First-principles data

HgTe (#62) / DFT-LDA / conventional cell volume 251.9 Å³ / number of formula units Z 4 / volume per atom 31.49 Å³
rock-salt HfN / GGA-PBE / unit-cell volume (8 atoms) 93.23 Å³
TaLi5Zn4 (#123) / HSE / unit-cell volume (Z = 1) 157.4 Å³
PbGe7 (#156) / GGA-PBE / unit cell volume 208.5 Å³ / number of atoms in the cell 8 / volume per atom 26.06 Å³
LiNbPtZn (#216) / GGA-PBEsol / volume of the conventional unit cell (Z = 4) 227.9 Å³
Ti4Co3IrAs4 (#215) / GGA-PBEsol / cell volume (12 atoms) 179.0 Å³ / volume per atom 14.92 Å³
Mo2IrSi3 (P4/mmm) / HSE / unit-cell volume 80.24 Å³ / number of formula units Z 1
Mg2NH (#166) / PET-OMAD-S (machine-learned potential) / cell volume V (hexagonal axes, 12 atoms) 130.3 Å³
LaThSi3 (#63) / r²SCAN / conventional cell volume 452.8 Å³ / number of formula units Z 4
Li2BiCoO4 (Cm) / PBE+U / unit cell volume (Z = 4) 360.0 Å³
InGaScAlO6 (#8) / SevenNet-0 (machine-learned potential) / unit-cell volume 241.7 Å³ / number of atoms in the cell 20 / volume per atom 12.09 Å³
InAlWS6 (P-31c) / GGA-PBEsol / unit cell volume 352.6 Å³ / number of formula units Z 2